Simulation summary

1. Cu3IrNi12 [P4/mmm]: r2SCAN mean Bader charge (Ni) 0.03 e, mean Bader charge (Ir) -0.50 e, mean Bader charge (Cu) 0.04 e
2. BeZnSe2 [I-42d]: r2SCAN mean Bader charge (Zn) 0.83 e, mean Bader charge (Be) 1.64 e, mean Bader charge (Se) -1.23 e
3. Hg2Rb3Cl5F2 [I4/mmm]: r²SCAN+rVV10 mean Bader charge (Rb) 0.90 e, mean Bader charge (Hg) 1.03 e, mean Bader charge (Cl) -0.64 e, mean Bader charge (F) -0.78 e
4. TbRuB2 [Pnma]: r2SCAN mean Bader charge (Tb) 1.54 e, mean Bader charge (Ru) -0.37 e, mean Bader charge (B) -0.59 e
5. HfRb2Br4Cl2 [C2/m]: r²SCAN+rVV10 mean Bader charge (Rb) 0.87 e, mean Bader charge (Hf) 2.38 e, mean Bader charge (Br) -0.68 e, mean Bader charge (Cl) -0.71 e
6. Ca6Zn2Sn [Immm]: r2SCAN mean Bader charge (Ca) 1.21 e, mean Bader charge (Zn) -1.82 e, mean Bader charge (Sn) -2.64 e
7. CoRhP [Pnma]: r2SCAN mean Bader charge (Co) 0.24 e, mean Bader charge (Rh) 0.00 e, mean Bader charge (P) -0.24 e
8. Nb2TaTi [P4/mmm]: r2SCAN mean Bader charge (Ti) 0.78 e, mean Bader charge (Ta) -0.23 e, mean Bader charge (Nb) -0.28 e
9. Sb5O7I [P21/c]: r²SCAN+rVV10 mean Bader charge (Sb) 1.94 e, mean Bader charge (O) -1.29 e, mean Bader charge (I) -0.63 e
10. K2TeO3 [P-3]: r2SCAN mean Bader charge (K) 0.86 e, mean Bader charge (Te) 2.14 e, mean Bader charge (O) -1.29 e
11. InLiKF5 [C2/c]: r2SCAN mean Bader charge (K) 0.91 e, mean Bader charge (Li) 0.92 e, mean Bader charge (In) 2.20 e, mean Bader charge (F) -0.80 e
12. Li4MnFe3B4O12 [P1]: r²SCAN+U mean Bader charge (Li) 0.90 e, mean Bader charge (Mn) 1.52 e, mean Bader charge (Fe) 1.46 e, mean Bader charge (B) 2.41 e, mean Bader charge (O) -1.59 e
13. In3PbK3Br8 [R-3m]: r²SCAN+rVV10 mean Bader charge (K) 0.84 e, mean Bader charge (Pb) 1.19 e, mean Bader charge (In) 0.73 e, mean Bader charge (Br) -0.74 e
14. Al2Au5La [Immm]: r2SCAN mean Bader charge (La) 1.73 e, mean Bader charge (Au) -1.09 e, mean Bader charge (Al) 1.85 e
15. YNa3Br6 [P21/c]: r²SCAN+rVV10 mean Bader charge (Na) 0.88 e, mean Bader charge (Y) 2.10 e, mean Bader charge (Br) -0.79 e
16. Y3Ge2Se [Immm]: r2SCAN mean Bader charge (Y) 1.72 e, mean Bader charge (Ge) -1.85 e, mean Bader charge (Se) -1.48 e